[r2SCAN] cesium thallium trichloride (Fm-3m, cubic), +2% uniaxial strain along [111], other dimensions held: hole effective mass (harmonic mean over directions) = 0.625 m_0, E_strain = 0.959 meV/atom, σ (uniaxial, tension positive) = 0.415 GPa
[GLLB-SC] boron nitride (F-43m, cubic), -2% biaxial strain in the (111) plane: hole effective mass (harmonic mean over directions) = 0.670 m_0
[rev-vdW-DF2] WMo3S8 (Pmm2), +2% biaxial strain in the (010) plane: hole effective mass (harmonic mean over directions) = 0.677 m_0, E_strain = 11.49 meV/atom, direction-averaged in-plane stress σip (positive for tension) = 5.155 GPa
[PBEsol] B6Sb5As (Cm): hole effective mass (harmonic mean over directions) = 0.212 m_0, GH = 90.82 GPa, VRH Young's modulus = 213.9 GPa, ω_max(Γ) of the simulation cell = 650.9 cm-1, formation energy referenced to the F-43m phases of BAs and BSb = 22.27 meV/atom, Poisson's ratio (Hill) = 0.178
[GLLB-SC] sphalerite (zinc sulfide): hole effective mass (harmonic mean over directions) = 0.406 m_0; vs observed: hole mass = 0.59 m_e (zincblende, 300 K)
[TPSS] Cd2MgS4Zn (Cm, monoclinic): hole effective mass (harmonic mean over directions) = 0.450 m_0
[WC] zincite (zinc oxide): hole effective mass (harmonic mean over directions) = 0.457 m_0; vs observed: hole mass = 0.59 m_e (wurtzite, single value)
[LAK] ferroelectric lithium niobate, at 4 GPa: hole effective mass (harmonic mean over directions) = 1.791 m_0
[PBEsol] AlAs2B (P-4m2, tetragonal): hole effective mass (harmonic mean over directions) = 0.216 m_0, GH = 61.95 GPa, VRH Young's modulus = 152.9 GPa, elastic constant C11 = 186.4 GPa, elastic constant C12 = 27.80 GPa
[GLLB-SC] NaCl-type strontium sulfide, +1.2% biaxial strain in the (001) plane: hole effective mass (harmonic mean over directions) = 0.656 m_0
[TPSS] AlAs2Ga (Cm, monoclinic), +1.6% uniaxial strain along [100], other dimensions held: hole effective mass (harmonic mean over directions) = 0.168 m_0
[PBEsol] half-Heusler NiSiTi: hole effective mass (harmonic mean over directions) = 1.143 m_0, GH = 100.5 GPa, VRH Young's modulus = 252.1 GPa, elastic constant C11 = 289.2 GPa, elastic constant C12 = 112.0 GPa